Computed values

Ca5Pt2Sn (I4/mcm) was studied in hybrid DFT (HSE06), where its DOS within ~0.4 eV of E_F equals 0.426 states/eV per atom.
monoclinic NiV2Se6 (C2/m, no. 12) was studied in HSE06+D3(BJ), where its DOS within ~0.4 eV of E_F equals 0.174 states/eV per atom.
The Cr_{Mn} defect in cubic LiCu3MnSe4 (P-43m, no. 215) (1 in every 4 substituted) was studied in DFT-PBEsol, where its DOS within ~0.4 eV of E_F equals 0.411 states/eV per atom, its spin polarisation of the electronic states near the Fermi level equals 85.36 %, its total magnetic moment per cell equals 11 μB and its largest local spin magnetic moment μ_spin equals 3.206 μB.
The neutral Hf_{i} defect in triclinic Hf2Ta2C3 (P-1, no. 2) (periodic cell with 35 atoms) was studied in DFT (r2SCAN), where its DOS within ~0.4 eV of E_F equals 0.300 states/eV per atom.